DFT results

1. Ag₂₄CuSb₇O₃₂ in P1: DFT (r2SCAN) unit-cell volume (64 atoms) 875.5 Å³